{"formula": "EuPdP", "sg": "P63/mmc", "xc": "DFT-r2SCAN", "root-mean-square displacement of Eu along one axis at 0 K [angstrom]": 0.037, "root-mean-square displacement of Pd along one axis at 0 K [angstrom]": 0.039, "root-mean-square displacement of P along one axis at 0 K [angstrom]": 0.052}
{"formula": "Br6CsK3Tl2", "sg": "C2/m, #12", "xc": "r2SCAN+rVV10", "energy above hull (E_hull) [meV/atom]": 28, "cohesive energy per atom [eV atom⁻¹]": 3.05, "ρ [g/cm^3]": 4.23, "spin-orbit-corrected formation energy per atom [eV atom⁻¹]": -1.592}
{"formula": "amorphous SiTe (atomic ratio Si:Te = 34:66)", "xc": "r2SCAN with HSE06's shift", "remark": "a learned potential made the glass", "refractive index (1550 nm)": 2.931}
{"formula": "Sr2Cu2S3", "sg": "C2/m", "xc": "DFT-r2SCAN", "bandgap (r2SCAN, SOC not included) [eV]": 1.04}